[PBEsol] Ge5SnN8 (space group I-4): cell volume (28 atoms) = 332.1 Å³
[CHGNet 0.3.0 (machine-learned potential)] chalcopyrite cadmium germanium phosphide: unit-cell volume = 373.0 Å³, number of atoms in the cell = 16
[r2SCAN] NaCu6As3 (space group P-31m): unit cell volume = 353.0 Å³, number of formula units Z = 2, volume per atom = 17.65 Å³
[SevenNet-l3i5 (machine-learned potential)] palladium (space group Im-3m): cell volume V = 31.29 Å³, number of atoms in the cell = 2, volume per atom = 15.65 Å³
[r2SCAN] MnCoNi6 (space group P4/mmm): cell volume = 87.20 Å³, number of atoms in the cell = 8, volume per atom = 10.90 Å³
[r²SCAN+rVV10] K2Sr(SeO4)2 (space group R-3m): cell volume (hexagonal axes) = 575.2 Å³, number of formula units Z = 3
[PBEsol] AgCuAl3 (space group Cm): conventional cell volume = 151.1 Å³, number of formula units Z = 2, volume per atom = 15.11 Å³
[r2SCAN] Ag5Zn8 (space group I-43m): unit cell volume = 801.8 Å³, number of atoms in the cell = 52, volume per atom = 15.42 Å³
[HSE06] V5Ni (space group Cmmm): unit cell volume (Z = 2) = 150.3 Å³
[MACE-MPA-0 (machine-learned potential)] VCu3 (space group I4/mmm): cell volume = 100.9 Å³, number of formula units Z = 2
[r²SCAN+rVV10] Ni2GeSe4 (space group P-4m2): unit cell volume (7 atoms) = 149.2 Å³, volume per atom = 21.31 Å³
[HSE06] MgSnFeF6 (space group C2): unit cell volume (Z = 2) = 259.7 Å³